{"formula": "Zn5Ba3", "sg": "P63/mmc", "xc": "r2SCAN", "intraband plasma frequency [eV]": 3.09, "Fermi velocity vF (rms) [×10⁵ m/s]": 3.76, "ρ·λ [×10⁻¹⁶ Ω m²]": 20.9, "lowest free-carrier plasma energy [eV]": 1.75, "maximum plasma energy ħω_p [eV]": 3.58, "ρλ product along the best axis [×10⁻¹⁶ Ω m²]": 15.8}